formula; symmetry; functional; result
CrScC2; P6_3/mmc; r²SCAN; "volume of the unit cell 83.20 Å³; number of formula units Z 2"
Pb3GeS4; Pmn2_1; HSE06; volume of the conventional unit cell (16 atoms) 420.1 Å³
ScTi3Sb2P2; P3m1; PET-OMat-S (machine-learned potential); cell volume V (Z = 1) 151.4 Å³
Al2Cs2As2S; C2/m; rMS-RPBEl; "conventional cell volume (14 atoms) 443.5 Å³; volume per atom 31.68 Å³"
BaRhZn4; Pmma; r²SCAN; "unit cell volume 246.5 Å³; number of formula units Z 2; volume per atom 20.54 Å³"
La3BiSe2; P-3m1; r²SCAN; unit cell volume (Z = 1) 186.5 Å³
AuPdZrYBa; I4/mmm; r²SCAN; "unit cell volume 4746 Å³; number of atoms in the cell 160"
Ti3NbO8; P2/m; SevenNet-l3i5 (machine-learned potential); "unit cell volume 133.2 Å³; number of formula units Z 1"
antiperovskite GaMn3C; -; PBE; "volume of the unit cell 55.56 Å³; number of atoms in the cell 5; volume per atom 11.11 Å³"
Bi5SnNa2; I4/mmm; PBEsol; "volume of the conventional unit cell 458.3 Å³; number of atoms in the cell 16; volume per atom 28.65 Å³"
Pb8Zr3Hf; Cm; r²SCAN; "unit-cell volume 607.9 Å³; number of formula units Z 2"
ordered Ge0.25Si0.75; P2_1/m; WC; "cell volume 165.7 Å³; number of atoms in the cell 8"
GaN; P6_3/mmc; CHGNet 0.3.0 (machine-learned potential); "conventional cell volume 39.69 Å³; number of atoms in the cell 4"
GaCuZr; P6_3/mmc; PBEsol; conventional cell volume (6 atoms) 96.55 Å³
AlCu2Ba; C2/m; HSE06; "unit-cell volume 187.9 Å³; number of atoms in the cell 8"
SbB7P6As2; P3m1; PBEsol; unit cell volume (Z = 1) 214.6 Å³
Al4Sb3P; P-43m; PBE+D3(BJ); "unit-cell volume 214.2 Å³; number of formula units Z 1"
AuRhHf2; C2/m; r²SCAN; cell volume V (16 atoms) 300.6 Å³
PdBaPO6; P312; r²SCAN; "cell volume 121.6 Å³; number of atoms in the cell 9"
In3BO3; P6_3/m; LDA; "volume of the conventional unit cell 216.8 Å³; number of atoms in the cell 14"
Ra3USe7; Imm2; r2SCAN+rVV10; "cell volume 715.2 Å³; number of formula units Z 2; volume per atom 32.51 Å³"
SnGe2S3; C2/m; PBE; cell volume (Z = 4) 525.8 Å³
BeSiF6; Fm-3m; r²SCAN; "cell volume 322.2 Å³; number of formula units Z 4; volume per atom 10.07 Å³"
Au3Ho; Pmmn; MACE-MPA-0 (a learned potential that was trained on PBE), at its own relaxed structure and not DFT's; "cell volume V (8 atoms) 160.0 Å³; volume per atom 20.00 Å³"
MgB2C2; P-3m1; r²SCAN; "cell volume V (Z = 1) 36.85 Å³; volume per atom 7.370 Å³"
zinc-blende BeSe; -; PBE; unit cell volume (Z = 4) 138.4 Å³
CaPdGe2; Cmcm; r²SCAN; "unit cell volume 306.3 Å³; number of formula units Z 4; volume per atom 19.14 Å³"
Cu2Se3; Fdd2; B3LYP; "cell volume 995.2 Å³; number of atoms in the cell 40"
GaKO2; I-42d; r²SCAN; "unit cell volume 240.8 Å³; number of atoms in the cell 16"
Ag3Cu; Pm-3m; EAM (force field); "volume of the unit cell (Z = 1) 64.10 Å³; volume per atom 16.02 Å³"
N2H8SnCl6; Fm-3m; r2SCAN+rVV10; unit cell volume (68 atoms) 1015 Å³
AuPd2V; P4/mmm; BLYP; unit cell volume (Z = 1) 65.62 Å³